{"formula": "Pd14CuAs", "sg": "Amm2", "xc": "r²SCAN", "electrons per atom (filled shells, As 4p)": 3.2, "band centre from the Fermi level (filled shells, As 4p) [eV]": -5.12}
{"formula": "C8H18N3S3V", "sg": "P2_1", "xc": "r2SCAN+rVV10", "electrons per atom (filled shells, N 2p)": 3.2, "band centre from the valence band top (filled shells, N 2p) [eV]": -5.06, "electrons per atom (filled shells, H 1s)": 0.7, "band centre from the valence band top (filled shells, H 1s) [eV]": -6.05, "electrons per atom (filled shells, V 3d)": 3.6, "band centre from the valence band top (filled shells, V 3d) [eV]": -2.15}
{"formula": "NiInPaS3", "sg": "Cmcm", "xc": "r²SCAN", "electrons per atom (filled shells, Pa 5f)": 1.7, "band centre from the valence band top (filled shells, Pa 5f) [eV]": -1.86, "electrons per atom (filled shells, S 3p)": 4.4, "band centre from the valence band top (filled shells, S 3p) [eV]": -3.95}
{"formula": "ScIrGa2", "sg": "Cmcm", "xc": "r²SCAN", "electrons per atom (filled shells, Sc 3d)": 1.7, "band centre from the Fermi level (filled shells, Sc 3d) [eV]": -2.23, "electrons per atom (filled shells, Ir 5d)": 8.1, "band centre from the Fermi level (filled shells, Ir 5d) [eV]": -2.83, "electrons per atom (filled shells, Ga 4s)": 1.1, "band centre from the Fermi level (filled shells, Ga 4s) [eV]": -7.03}
{"formula": "C12H12BrPS", "sg": "P-1", "xc": "r2SCAN+rVV10", "electrons per atom (filled shells, Br 4p)": 5.0, "band centre from the valence band top (filled shells, Br 4p) [eV]": -2.82}
{"formula": "perovskite NaSbO3", "sg": "Pnma", "xc": "r²SCAN", "electrons per atom (filled shells, Sb 5s)": 0.6, "band centre from the valence band top (filled shells, Sb 5s) [eV]": -8.20, "electrons per atom (filled shells, Sb 5p)": 1.1, "band centre from the valence band top (filled shells, Sb 5p) [eV]": -4.77, "electrons per atom (filled shells, O 2p)": 5.1, "band centre from the valence band top (filled shells, O 2p) [eV]": -2.00}
{"formula": "ScMgCu4In2", "sg": "P4/mmm", "xc": "r²SCAN", "electrons per atom (filled shells, In 5p)": 3.1, "band centre from the Fermi level (filled shells, In 5p) [eV]": -3.14}
{"formula": "Sr5Ga2Ge", "sg": "I4/mcm", "xc": "r²SCAN", "electrons per atom (filled shells, Ge 4p)": 4.2, "band centre from the Fermi level (filled shells, Ge 4p) [eV]": -1.22}
{"formula": "Ga2TiO5", "sg": "P2_1", "xc": "r²SCAN", "electrons per atom (filled shells, O 2p)": 4.9, "band centre from the valence band top (filled shells, O 2p) [eV]": -2.20}
{"formula": "ZrTiCuIn", "sg": "P4mm", "xc": "r²SCAN", "electrons per atom (filled shells, Zr 4d)": 3.2, "band centre from the Fermi level (filled shells, Zr 4d) [eV]": -1.78, "electrons per atom (filled shells, Ti 3d)": 2.9, "band centre from the Fermi level (filled shells, Ti 3d) [eV]": -1.71, "electrons per atom (filled shells, Cu 3d)": 9.6, "band centre from the Fermi level (filled shells, Cu 3d) [eV]": -3.50}
{"formula": "K3Y3PuS8", "sg": "R-3m", "xc": "r2SCAN+rVV10", "electrons per atom (filled shells, K 3p)": 6.0, "band centre from the valence band top (filled shells, K 3p) [eV]": -13.00, "electrons per atom (filled shells, Y 4d)": 1.7, "electrons per atom (filled shells, Pu 6d)": 2.4, "electrons per atom (filled shells, Pu 5f)": 5.0, "band centre from the valence band top (filled shells, Pu 5f) [eV]": -1.16}
{"formula": "Lu2O2(CO3)", "sg": "Cmcm", "xc": "r²SCAN", "electrons per atom (filled shells, Lu 5d)": 1.2, "band centre from the valence band top (filled shells, Lu 5d) [eV]": -2.93, "electrons per atom (filled shells, Lu 4f)": 14, "band centre from the valence band top (filled shells, Lu 4f) [eV]": -1.96, "electrons per atom (filled shells, C 2p)": 1.4, "band centre from the valence band top (filled shells, C 2p) [eV]": -6.73}
{"formula": "V5Mo2Cr", "sg": "Pbam", "xc": "r²SCAN", "electrons per atom (filled shells, V 3d)": 3.9, "band centre from the Fermi level (filled shells, V 3d) [eV]": -1.64, "electrons per atom (filled shells, Mo 4d)": 5.5, "band centre from the Fermi level (filled shells, Mo 4d) [eV]": -2.33, "electrons per atom (filled shells, Cr 3d)": 5.2, "band centre from the Fermi level (filled shells, Cr 3d) [eV]": -1.62}
{"formula": "Ca4Cu2Ga3", "sg": "C2/m", "xc": "r²SCAN", "electrons per atom (filled shells, Cu 3d)": 9.7, "band centre from the Fermi level (filled shells, Cu 3d) [eV]": -3.39, "electrons per atom (filled shells, Ga 4s)": 1.5, "band centre from the Fermi level (filled shells, Ga 4s) [eV]": -6.14, "electrons per atom (filled shells, Ga 4p)": 3.0, "band centre from the Fermi level (filled shells, Ga 4p) [eV]": -2.26}
{"formula": "niobium oxyphosphate", "sg": "P4/n", "xc": "r²SCAN", "electrons per atom (filled shells, Nb 4d)": 2.6, "band centre from the valence band top (filled shells, Nb 4d) [eV]": -3.70, "electrons per atom (filled shells, P 3p)": 1.0, "band centre from the valence band top (filled shells, P 3p) [eV]": -5.39, "electrons per atom (filled shells, O 2p)": 4.9, "band centre from the valence band top (filled shells, O 2p) [eV]": -2.74}
{"formula": "Tl2Sc2SnSe6", "sg": "C2/m", "xc": "r2SCAN+rVV10", "electrons per atom (filled shells, Tl 6s)": 1.9, "band centre from the valence band top (filled shells, Tl 6s) [eV]": -4.76, "electrons per atom (filled shells, Tl 6p)": 0.9, "electrons per atom (filled shells, Sc 3d)": 1.6, "electrons per atom (filled shells, Sn 5s)": 1.2, "band centre from the valence band top (filled shells, Sn 5s) [eV]": -8.12}
{"formula": "Sr2CoNpO6", "sg": "P2_1/c", "xc": "r2SCAN+U", "electrons per atom (filled shells, O 2p)": 4.9, "band centre from the valence band top (filled shells, O 2p) [eV]": -2.60}
{"formula": "BaAgScS3", "sg": "Pnma", "xc": "r²SCAN", "electrons per atom (filled shells, Ag 4d)": 9.8, "band centre from the valence band top (filled shells, Ag 4d) [eV]": -4.03, "electrons per atom (filled shells, Ba 5p)": 6.0, "band centre from the valence band top (filled shells, Ba 5p) [eV]": -12.86, "electrons per atom (filled shells, Sc 3d)": 1.6, "electrons per atom (filled shells, S 3p)": 5.0}
{"formula": "Bi12SbO20", "sg": "I23", "xc": "r²SCAN", "electrons per atom (filled shells, Bi 6s)": 1.7, "band centre from the Fermi level (filled shells, Bi 6s) [eV]": -11.18, "electrons per atom (filled shells, Bi 6p)": 1.4, "band centre from the Fermi level (filled shells, Bi 6p) [eV]": -6.22, "electrons per atom (filled shells, Sb 5s)": 0.8, "band centre from the Fermi level (filled shells, Sb 5s) [eV]": -10.49}
{"formula": "TaV2W3Mo6", "sg": "Cmmm", "xc": "r²SCAN", "electrons per atom (filled shells, Ta 5d)": 4.0, "band centre from the Fermi level (filled shells, Ta 5d) [eV]": -2.18, "electrons per atom (filled shells, V 3d)": 3.9, "band centre from the Fermi level (filled shells, V 3d) [eV]": -1.51, "electrons per atom (filled shells, W 5d)": 4.9, "band centre from the Fermi level (filled shells, W 5d) [eV]": -2.99}
{"formula": "Y3SbP", "sg": "Pnma", "xc": "r2SCAN+rVV10", "electrons per atom (filled shells, P 3p)": 3.8, "band centre from the Fermi level (filled shells, P 3p) [eV]": -3.29}
{"formula": "MgPdAu2", "sg": "P4/mmm", "xc": "r²SCAN", "electrons per atom (filled shells, Pd 4d)": 9.5, "band centre from the Fermi level (filled shells, Pd 4d) [eV]": -2.84, "electrons per atom (filled shells, Au 5d)": 9.8, "band centre from the Fermi level (filled shells, Au 5d) [eV]": -4.88}
{"formula": "BaPtSi2", "sg": "R-3m", "xc": "r²SCAN", "electrons per atom (filled shells, Ba 5p)": 6.0, "band centre from the Fermi level (filled shells, Ba 5p) [eV]": -13.56, "electrons per atom (filled shells, Pt 5d)": 9.0, "band centre from the Fermi level (filled shells, Pt 5d) [eV]": -4.27, "electrons per atom (filled shells, Si 3p)": 3.1, "band centre from the Fermi level (filled shells, Si 3p) [eV]": -3.38}
{"formula": "La3Ga5Al6", "sg": "Pmmn", "xc": "r²SCAN", "electrons per atom (filled shells, Ga 4p)": 2.2, "band centre from the Fermi level (filled shells, Ga 4p) [eV]": -3.03, "electrons per atom (filled shells, Al 3p)": 2.0, "band centre from the Fermi level (filled shells, Al 3p) [eV]": -3.72}
{"formula": "3R-calcium disilicide", "xc": "r²SCAN", "electrons per atom (filled shells, Si 3p)": 3.2, "band centre from the Fermi level (filled shells, Si 3p) [eV]": -3.49}
{"formula": "La2Ir3PtGe4", "sg": "P-4m2", "xc": "r²SCAN", "electrons per atom (filled shells, Pt 5d)": 8.9, "band centre from the Fermi level (filled shells, Pt 5d) [eV]": -4.07, "electrons per atom (filled shells, Ge 4s)": 1.4, "band centre from the Fermi level (filled shells, Ge 4s) [eV]": -9.34, "electrons per atom (filled shells, Ge 4p)": 2.8, "band centre from the Fermi level (filled shells, Ge 4p) [eV]": -3.92}
{"formula": "Y2BiFeO7", "sg": "Imma", "xc": "r2SCAN+U", "electrons per atom (filled shells, Y 4d)": 1.1, "band centre from the valence band top (filled shells, Y 4d) [eV]": -3.51, "electrons per atom (filled shells, Bi 6s)": 1.0, "band centre from the valence band top (filled shells, Bi 6s) [eV]": -9.86, "electrons per atom (filled shells, Bi 6p)": 1.1, "band centre from the valence band top (filled shells, Bi 6p) [eV]": -5.25}
{"formula": "RbAg(HF2)2", "sg": "I222", "xc": "r²SCAN", "electrons per atom (filled shells, Rb 4p)": 6.0, "band centre from the valence band top (filled shells, Rb 4p) [eV]": -8.51, "electrons per atom (filled shells, Ag 4d)": 10, "band centre from the valence band top (filled shells, Ag 4d) [eV]": -0.90, "electrons per atom (filled shells, H 1s)": 0.3, "band centre from the valence band top (filled shells, H 1s) [eV]": -7.12}
{"formula": "K4InNp3Se8", "sg": "R-3m", "xc": "r2SCAN+rVV10", "electrons per atom (filled shells, K 3p)": 6.0, "band centre from the Fermi level (filled shells, K 3p) [eV]": -14.30, "electrons per atom (filled shells, In 5s)": 1.0, "band centre from the Fermi level (filled shells, In 5s) [eV]": -6.04, "electrons per atom (filled shells, In 5p)": 1.5, "electrons per atom (filled shells, Np 6d)": 1.9}
{"formula": "Mg5Cu4Zn", "sg": "P4/mmm", "xc": "r²SCAN", "electrons per atom (filled shells, Cu 3d)": 9.9, "band centre from the Fermi level (filled shells, Cu 3d) [eV]": -3.19, "electrons per atom (filled shells, Zn 3d)": 10, "band centre from the Fermi level (filled shells, Zn 3d) [eV]": -7.75}
{"formula": "C30H30Er2N2O16", "sg": "P-1", "xc": "r2SCAN+rVV10", "electrons per atom (filled shells, C 2p)": 2.6, "band centre from the valence band top (filled shells, C 2p) [eV]": -4.50, "electrons per atom (filled shells, O 2p)": 4.7, "band centre from the valence band top (filled shells, O 2p) [eV]": -2.85}
{"formula": "Nb3InSn", "sg": "P2_1/m", "xc": "r²SCAN", "electrons per atom (filled shells, Nb 4d)": 4.3, "band centre from the Fermi level (filled shells, Nb 4d) [eV]": -2.02, "electrons per atom (filled shells, In 5s)": 1.0, "band centre from the Fermi level (filled shells, In 5s) [eV]": -6.38, "electrons per atom (filled shells, In 5p)": 2.2, "band centre from the Fermi level (filled shells, In 5p) [eV]": -3.14}